Simulation summary

## bixbyite In2O3 in Ia-3, interstitial F next to interstitial F
DFT-HSE06 results
remark: F_i–F_i can rearrange into a lower defect; shallow levels aren't counted
lowest stable charge: -2 e

## β-Si3N4 in P63/m, Mg on Si's site next to O on N's site
DFT-HSE06 results
remark: the host may rearrange around Mg_Si–O_N(-3); shallow levels aren't counted
lowest stable charge: -3 e

## diamond cubic elemental silicon, Cl-Sn pair (Cl_i–Sn_Si)
DFT-HSE06 results
remark: shallow levels aren't counted
lowest stable charge: 0 e

## θ-aluminium oxide, vacancy-Ga pair (V_O–Ga_Al)
DFT-HSE06 results
remark: shallow levels aren't counted
lowest stable charge: -2 e